Simulation summary

- In6Bi [R-3, rhombohedral]: r2SCAN mean Bader charge (In) 0.03 e, mean Bader charge (Bi) -0.17 e